PBEsol+DMFT at 600 K, paramagnetic gives ScFeLi2O4 (space group #74) a largest instantaneous local moment along one axis by DMFT of 4.74 μB, a paramagnet's largest lasting local moment along one axis by DMFT of 4.7 μB and a gap of the paramagnet by DMFT of 3.7 eV.